Computed values

| Compound | Symmetry | Theory | Remark | Magnetic moment [μB/formula unit] |
|---|---|---|---|---|
| Ge9N10 | P63/m | r²SCAN | - | 0.00 |
| Li2CuBN2 | P-3m1 | r²SCAN | - | 0.00 |
| Ca1 H6 Mn1 Na1 | F-43m, #216 | r²SCAN+rVV10 | - | 0.00 |
| fct FePt | - | LDA | - | 3.11 |
| Gd3 O12 Sc3 Te1 | R3, #146 | r²SCAN | another spin order may be lower | 21.00 |
| B2 Mg3 Ni7 | R-3m, #166 | r²SCAN | - | 0.00 |
| Nb3 Se8 V1 | P3m1, #156 | HSE06 | another spin order may be lower | 3.91 |
| I3 In1 | R-3, #148 | HSEsol | - | 0.00 |
| O4 Ta1 Ti1 | Cmc2_1, #36 | optPBE-vdW | another spin order may be lower | 1.00 |
| Lu2 Te3 | Fddd, #70 | r²SCAN | - | 0.00 |
| double perovskite Sr2MgUO6 | - | r²SCAN | - | 0.00 |
| B6 Cr1 O18 Sr6 Y1 | R-3, #148 | r²SCAN+U | - | 3.00 |
| B2 Fe5 Ni3 Y2 | P6mm, #183 | r²SCAN | - | 0.00 |
| Hf2 O6 Se1 | P2_1/c, #14 | HSE06 | - | 0.00 |
| NiAs-type CrAs | P6_3/mmc, #194 | LDA | other calculations of this phase find no net moment | 2.25 |
| Al2 Co1 Pt1 | P2_1, #4 | r²SCAN+rVV10 | another spin order may be lower | 1.06 |